First-principles data

r2SCAN+rVV10 gives cubic MgAg (100) on tetragonal Zr9S2 (001) a work of separation per unit area of 2.87 J/m^2, a minimum distance across the interface d_min of 2.82 Å and a work function difference (MgAg minus Zr9S2) of 0.56 eV.
DFT (r2SCAN) predicts that tetragonal SrLaS2F (P4/nmm) has a valence-band hole effective mass within the ab plane of 1.2 m0.
DFT (r2SCAN) gives a (0001) slab of hexagonal Zr5Sn3B (P63/mcm) (terminated by Zr3Sn3 over Zr2B and, on the other side, terminated by Zr2B over Zr3Sn3) a mean E_surf of 1.71 J/m^2 and an azimuthally averaged mean surface stress (tensile > 0) of 0.9 N/m.
DFT (r2SCAN) predicts that orthorhombic Nb2AsP (Imm2) has an electronic DOS at the Fermi energy of 0.10 per eV per atom.
hybrid DFT (HSE06) predicts that CeCoH6 (R-3m) has a calculated band gap of 2.35 eV.
DFT (PBEsol) predicts that tetragonal V7Cr (I4/mmm) has an average volume per atom of 12.7 Å3/atom.
r2SCAN+U gives orthorhombic LaMoO3 (Pnma) (temperature: 300) (remark: without scattering by spins) a largest principal value of the r2SCAN+U BTE lattice thermal conductivity tensor at 300 K of 5.40 W/mK, an average κ_L at 300 K without isotope scattering (r2SCAN+U, phonon BTE) of 5.28 W/mK, a κ_ph,a (300 K, r2SCAN+U BTE) of 5.29 W/mK, a b-axis κ_L at 300 K from the phonon BTE with r2SCAN+U of 5.01 W/mK and a κ_ph ∥ c (300 K, BTE, r2SCAN with Hubbard U) of 5.40 W/mK.
r2SCAN+U shifted to the HSE06 gap predicts that monoclinic FeW(PO4)2 (P21/m) has a refractive index n (λ → ∞) of 1.83, an optical dielectric constant of 3.35, a n at 589 nm of 1.86, a long-wavelength refractive-index anisotropy of 0.035, a birefringence at 589 nm of 0.048 and a lowest photon energy with direct absorption coefficient α_dir ≥ 1 μm⁻¹ of 3.53 eV.